Q: What does MACE-MPA-0 (machine-learned potential) give for the Ag-Cu-Al compound Ag2CuAl (Pmmm)?
A: The unit-cell volume (4 atoms) is 62.53 Å³.

Task: estimate the vdW-DF2 result for the Au-Ag-Pd-In compound Au2AgPd3In2 (C222).
Answer: unit-cell volume (Z = 2) 316.6 Å³

Task: estimate the HSE12 result for the V-W-Rh-Au compound VWRhAu (Pmmm).
Answer: unit-cell volume (Z = 1) 58.11 Å³

Task: estimate the EAM (force field) result for Pt3Ag5 (Cmmm).
Answer: unit-cell volume 250.3 Å³, number of atoms in the cell 16 and volume per atom 15.64 Å³

Task: estimate the DFT (PBEsol) result for the cesium barium hydride Cs2BaH4 (I4/mmm).
Answer: unit-cell volume 400.1 Å³ and number of atoms in the cell 14

Task: estimate the HISS result for RbKTl2Cu4Te4 (C2/m).
Answer: unit-cell volume 702.0 Å³ and number of formula units Z 2

Task: estimate the r²SCAN+D3(BJ) result for GaIn3Se2S2 (R3m).
Answer: unit-cell volume (hexagonal axes) 638.2 Å³ and number of formula units Z 3

Task: estimate the DFT-LDA result for the sodium molybdenum sulfide NaMoS3 (Pm-3m).
Answer: unit-cell volume 101.1 Å³ and number of atoms in the cell 5

Task: estimate the r²SCAN+rVV10 result for strontium zinc oxide (Pnma).
Answer: unit-cell volume (16 atoms) 217.1 Å³ and volume per atom 13.57 Å³

Q: What does r2SCAN meta-GGA give for the scandium nickel silicide ScNi2Si (P63/mmc)?
A: The unit-cell volume is 108.8 Å³ and the number of atoms in the cell is 8.

Q: What does PBE0-1/3 give for Cd3BeTeSe3 (R3m)?
A: The unit-cell volume (hexagonal axes) is 640.7 Å³ and the number of atoms in the cell is 24.

Task: estimate the r2SCAN meta-GGA result for the Hf-Au-In compound Hf3Au8In13 (R3m).
Answer: unit-cell volume (hexagonal axes, Z = 3) 1656 Å³